Simulation summary

According to r2SCAN, Ni2CuAl4 in Amm2, no. 38 has a unit cell volume of 183.5 Å³ and a number of formula units Z of 2.

According to r2SCANh, cubic Zr3N4 has a unit cell volume (Z = 4) of 309.4 Å³.

At the PET-OMat-S (machine-learned potential) level, Cu3TeS3Cl in R3m, no. 160 shows a unit cell volume (hexagonal axes, 24 atoms) of 489.9 Å³.

At the r2SCAN level, BaLa2FeS5 in I4/mcm, no. 140 shows a unit cell volume (Z = 4) of 867.2 Å³.

According to r2SCAN+rVV10, Rb6HCl5 in C2/m has a unit cell volume of 814.3 Å³ and a number of atoms in the cell of 24.

At the PET-OMat-S (machine-learned potential) level, ThPdSn in F-43m shows a unit cell volume (12 atoms) of 314.1 Å³.

At the optB88-vdW level, Ba2ZrSnO6 in Fm-3m, no. 225 (remark: doubtful) shows a unit cell volume of 590.5 Å³ and a number of formula units Z of 4.

According to PBEsol, BaAg2GeSSe3 in Cm has a unit cell volume (16 atoms) of 403.5 Å³ and a volume per atom of 25.22 Å³.

At the r2SCAN level, Ti3MoN5 in C2/m, no. 12 shows a unit cell volume (Z = 16) of 1418 Å³.

According to GFN1-xTB (tight binding), ordered W0.5Mo0.5SSe in P3m1, no. 156 has a unit cell volume of 109.9 Å³ and a number of atoms in the cell of 6.

According to PET-OMat-S (machine-learned potential), AgAl3 in C2/m has a unit cell volume (Z = 4) of 267.4 Å³.

According to r2SCAN, SrZn(AsO4)(OH) in P212121, no. 19 has a unit cell volume of 428.4 Å³, a number of formula units Z of 4 and a volume per atom of 11.90 Å³.